formula, symmetry, method, result
LiBe3B4N, P-6m2, r2SCAN, unit cell volume 69.66 Å³; number of formula units Z 1
Cd1 Te2 Zn1, #156, vdW-DF-cx, unit cell volume 128.1 Å³; number of formula units Z 1; volume per atom 32.03 Å³
MgBe2SeS2, Imm2, r²SCAN+rVV10, unit cell volume (Z = 2) 211.7 Å³
Nb4BCTe2, P-3m1, PBE, unit cell volume (Z = 1) 133.8 Å³; volume per atom 16.73 Å³
Ca1 Co1 La1 Ni1, #38, LDA, unit cell volume (Z = 2) 159.9 Å³; volume per atom 19.98 Å³
stillwellite-type SrBPO5, P3221, HSE06, unit cell volume 279.8 Å³; number of atoms in the cell 24
SrRu2Si, P21/m, r2SCAN, unit cell volume 1053 Å³; number of formula units Z 12; volume per atom 21.93 Å³
Al2 Li3, #166, r²SCAN+D3, unit cell volume (hexagonal axes) 235.1 Å³; number of atoms in the cell 15
Pb1 Se3 Ti1, #160, LDA, unit cell volume (hexagonal axes) 347.6 Å³; number of atoms in the cell 15
Ca1 F4 Mg1, #63, r2SCAN, unit cell volume (24 atoms) 309.4 Å³; volume per atom 12.89 Å³
Mo1 S1 Te1, #160, rVV10, unit cell volume (hexagonal axes) 199.0 Å³; number of formula units Z 3
Al1 O3 Sc1, #12, PBE, unit cell volume 230.1 Å³; number of atoms in the cell 20
Hf1 Sn1 Ti1 Zr1, #99, r²SCAN+SOC, unit cell volume (Z = 1) 83.38 Å³
Mo1 Nb2 O10 W1, #115, CHGNet 0.3.0 (machine-learned potential), unit cell volume 210.2 Å³; number of formula units Z 1
chalcopyrite AgGaS2, #122, PBE0, unit cell volume (16 atoms) 347.0 Å³
Hf5 Ni4 Rh1, #123, PBEsol, unit cell volume (Z = 1) 157.3 Å³
Au2 Ga1 Ni1, #123, PET-OMat-S (machine-learned potential), unit cell volume 61.74 Å³; number of atoms in the cell 4
Cr1 Nb1 O10 Se2, #75, CHGNet 0.3.0 (machine-learned potential), unit cell volume (14 atoms) 183.0 Å³
O4 Si1 V2, #227, PBE, unit cell volume 582.4 Å³; number of atoms in the cell 56
HfMoGe, Pnma, SOGGA, unit cell volume (Z = 4) 199.4 Å³
B2 K1 Mo1 O6, #148, r²SCAN+U, "unit cell volume (hexagonal axes, 30 atoms) 372.3 Å³; volume per atom 12.41 Å³"
CeNiZn, P-62m, MACE-MPA-0 (machine-learned potential), unit cell volume 166.9 Å³; number of formula units Z 3; volume per atom 18.55 Å³
As2 Co2 Ni3, #72, r2SCAN, unit cell volume 324.8 Å³; number of atoms in the cell 28
K2TiO3, Cmcm, r2SCAN, unit cell volume 379.9 Å³; number of atoms in the cell 24; volume per atom 15.83 Å³
B2 RhAl, Pm-3m, LDA, unit cell volume 25.64 Å³; number of formula units Z 1
In2 N2 Zr3, #166, r2SCAN, "unit cell volume (hexagonal axes, 21 atoms) 355.5 Å³"
Ba2InBiO6, R-3, HSE06, "unit cell volume (hexagonal axes, 30 atoms) 449.7 Å³; volume per atom 14.99 Å³"
F1 H4 N1, #215, rev-vdW-DF2, unit cell volume 35.22 Å³; number of formula units Z 1
Ag2 Al1 Ga1 Te6 Zn2, #1, PBEsol, unit cell volume 350.9 Å³; number of atoms in the cell 12
ZnGaPO, Pca21, MACE-MPA-0 (machine-learned potential), unit cell volume 253.9 Å³; number of formula units Z 4
Cl2 O2 Sr2 Zn1, #139, HSE06, unit cell volume 254.7 Å³; number of atoms in the cell 14
Ca2 Ce1 Cl8, #12, r²SCAN+rVV10, unit cell volume 598.0 Å³; number of atoms in the cell 22; volume per atom 27.18 Å³